Calculated properties

Compound  Symmetry  Theory  Remark  Result
Ga3ScO6  R3  r2SCAN+D3(BJ)  -  cell volume (hexagonal axes) 301.7 Å³; number of formula units Z 3; volume per atom 10.06 Å³
La2Zn3Ga5  P-4m2  r2SCAN meta-GGA  -  unit-cell volume (Z = 1) 195.9 Å³
Hf3TiCN3  Immm  r2SCAN+SOC  -  conventional cell volume (Z = 2) 181.5 Å³
SrNbIr  P4/nmm  r2SCAN+D3(BJ)  -  unit-cell volume (6 atoms) 149.2 Å³; volume per atom 24.87 Å³
Zn2PtO4  P2/c  r2SCAN meta-GGA  -  volume of the conventional unit cell (Z = 4) 312.2 Å³; volume per atom 11.15 Å³
SrSiO3  Pnma  r2SCAN meta-GGA  -  conventional cell volume (Z = 4) 290.8 Å³; volume per atom 14.54 Å³
MgO2  Pnnm  HSE06 hybrid DFT  -  unit-cell volume 57.41 Å³; number of formula units Z 2; volume per atom 9.568 Å³
Cs2CuAlCl5F  P-1  HSE06 hybrid DFT  -  unit cell volume (20 atoms) 704.2 Å³
MgCu4Al  F-43m  HSE06 hybrid DFT  -  unit cell volume (Z = 4) 332.2 Å³; volume per atom 13.84 Å³
TiSnSi2O8  C2  MACE-MPA-0+D3(BJ) (machine-learned potential)  doubtful: the cells may differ in a second way, such as a distortion that only some of them made, so their differences needn't come from the stated change  volume of the unit cell (24 atoms) 429.4 Å³
TaSbS5  I4mm  DFT (PBE)  -  conventional cell volume 502.1 Å³; number of formula units Z 2
Fe23B6  Cmmm  r2SCAN meta-GGA  -  unit cell volume (Z = 2) 594.5 Å³
AuCuIn2Sn4  P3m1  DFT (PBEsol)  -  unit-cell volume 192.8 Å³; number of atoms in the cell 8; volume per atom 24.10 Å³
GaAl4BP6  Cm  DFT (PBEsol)  -  unit-cell volume (24 atoms) 450.6 Å³; volume per atom 18.78 Å³
Cs2La3Y3Ge5Se7  P1  r2SCAN meta-GGA  -  unit cell volume (Z = 1) 625.8 Å³
In2Ga2AlSb5  R3m  rev-vdW-DF2  -  unit cell volume (hexagonal axes, 30 atoms) 960.5 Å³
ZnTiCl6  R-3  DFT (PBEsol)  -  unit cell volume (hexagonal axes) 509.9 Å³; number of atoms in the cell 24; volume per atom 21.25 Å³
SrSn3O4  P-62c  r2SCAN meta-GGA  -  volume of the conventional unit cell (Z = 2) 290.9 Å³; volume per atom 18.18 Å³
Ag2MnSnSe4  I-42m  r2SCAN meta-GGA  -  volume of the unit cell 432.8 Å³; number of atoms in the cell 16
Au5Ni  P4/mmm  r2SCAN+rVV10  -  cell volume V 96.31 Å³; number of atoms in the cell 6; volume per atom 16.05 Å³
Ru2Ir2Co3  Cm  PET-OMat-S (machine-learned potential)  -  volume of the conventional unit cell (14 atoms) 181.9 Å³
Sr16Cr7RhSb8O48  I4/m  r2SCAN+U  -  unit-cell volume 1965 Å³; number of formula units Z 2
ZrPdZn  Immm  r2SCAN meta-GGA  -  cell volume (12 atoms) 199.4 Å³
PbCd2Se3  P3m1  N12  -  cell volume 380.1 Å³; number of formula units Z 2
Ba3HfTa4O15  Pc  r2SCAN meta-GGA  -  unit cell volume 646.3 Å³; number of atoms in the cell 46
Pt2CuGa  I4/mmm  PET-OMAD-S (machine-learned potential)  -  unit cell volume 109.9 Å³; number of atoms in the cell 8
UIrSn  P-62m  PET-OMat-S (machine-learned potential)  -  unit cell volume 190.9 Å³; number of atoms in the cell 9
LaRu3C2  P6/mmm  CHGNet 0.3.0 (machine-learned potential)  -  unit-cell volume 79.28 Å³; number of formula units Z 1
ZrTi3Fe2As3  Amm2  PET-OMat-S (machine-learned potential)  -  volume of the unit cell (Z = 2) 275.2 Å³
PtIn  P6_3/mmc  TPSS  -  cell volume V 81.97 Å³; number of atoms in the cell 4
ferroelectric LiTaO3  R3c  DFT (PBE)  -  cell volume V (hexagonal axes) 323.0 Å³; number of atoms in the cell 30; volume per atom 10.77 Å³
SnAsTe3  R3m  rVV10  -  cell volume (hexagonal axes, Z = 3) 470.8 Å³